DFT results

crystal & space group & case & method & Curie-Weiss temperature by the fit to orders in HSE06 [K] \\
\hline
Cu$_2$CrO$_5$ & I4$_1$/a & transition: Néel & HSE06 fit to orders & 2 \\